MnSb2F12 (P-1, triclinic)
functional: r2SCAN+U+rVV10
percentage change in lattice constant a for a volume change of 1%: 0.44
per cent change in b-axis length for a unit-cell volume change of 1 per cent: 0.23
% change in c per 1% change in cell volume: 0.35

Si2TeSe3 (Cm, monoclinic)
functional: r2SCAN+rVV10
percentage change in lattice constant a for a volume change of 1%: 0.42
per cent change in b-axis length for a unit-cell volume change of 1 per cent: 0.10
% change in c per 1% change in cell volume: 0.50

MgTiIn2 (P4/mmm, tetragonal)
functional: r²SCAN
percentage change in lattice constant a for a volume change of 1%: 0.35
% change in c per 1% change in cell volume: 0.30

CoSn3 (Cmce, orthorhombic)
functional: r²SCAN
percentage change in lattice constant a for a volume change of 1%: 0.53
per cent change in b-axis length for a unit-cell volume change of 1 per cent: 0.25
% change in c per 1% change in cell volume: 0.23

Sr2AlO4 (I4/mmm, tetragonal)
functional: r²SCAN
percentage change in lattice constant a for a volume change of 1%: 0.36
% change in c per 1% change in cell volume: 0.28

WSi2O6 (C2/c, monoclinic)
functional: r2SCAN+U
percentage change in lattice constant a for a volume change of 1%: 0.34
per cent change in b-axis length for a unit-cell volume change of 1 per cent: 0.33
% change in c per 1% change in cell volume: 0.28

Sc4BiS2 (Cmcm)
functional: r²SCAN
percentage change in lattice constant a for a volume change of 1%: 0.30
per cent change in b-axis length for a unit-cell volume change of 1 per cent: 0.39
% change in c per 1% change in cell volume: 0.31

palmierite-type Ba3(PO4)2
functional: r²SCAN
percentage change in lattice constant a for a volume change of 1%: 0.33
% change in c per 1% change in cell volume: 0.34